Computed values

[DFT-r2SCAN] B2 TiAu in Pm3̄m (remark: doubtful): density of states within about 0.2 eV of the Fermi level = 0.794 states/eV per atom
[DFT-r2SCAN] HgCd3F8 in Pm-3m: formation energy = -2.27 eV per atom
[WC] MoNi₂ in P6/mmm: density of states within about 0.2 eV of the Fermi level = 0.914 states/eV per atom, mean Fermi velocity = 3.834 10⁵ m/s
[DFT-r2SCAN] Sr3Al2WO9 in P-3m1, at 600 K: lattice thermal conductivity within one 100 nm grain (a) = 4.0 W/(m K), lattice thermal conductivity within one 100 nm grain (b) = 4.0 W/(m K), lattice thermal conductivity within one 100 nm grain (c) = 3.9 W/(m K)
[DFT-r2SCAN] Hf₂ZrNiPd₃As₄ in Pm: quadrupole coupling size (Ni) = 5.26 MHz, highest NQR line (Ni) = 2.64 MHz
[DFT-r2SCAN] LiV2B6 in P6/mmm: volume = 7.8 Å³ per atom
[DFT-HSE06] hydrogenated amorphous silicon, with 10% H, aluminum atom occupying a silicon site (Al(Si)) (remark: this method missed its lab check in oxides; a learned potential made the glass; only 2 of 6 sites gave a value): standard deviation over sites of the vertical level above valence band (charge 0 to -1) = 0.02 eV
[DFT-HSE06] MgPb₅ in P6̄2m: volume = 29.6 Å³ per atom
[DFT-r2SCAN] Pd₄Ga₃Si in R3: absorption of a small sphere in water (400 to 700 nm) = 13 μm²/μm³, absorption of a small sphere in water (700 to 1350 nm) = 4.8 μm²/μm³
[SCAN+rVV10] Cd₃Hg₂Se₂Te₃ in Cm, (010) surface plane, 6.7 Å slab (remark: doubtful: it includes the strain energy of another functional's geometry): surface energy = 0.32 J/m²
[vdW-DF3-opt2] La₂GeSi in Pmc2₁: formation energy = -0.80 eV per atom
[rev-vdW-DF2] MoIr₅ in C2/m (remark: doubtful: it includes the strain energy of another functional's geometry): formation energy = -0.18 eV per atom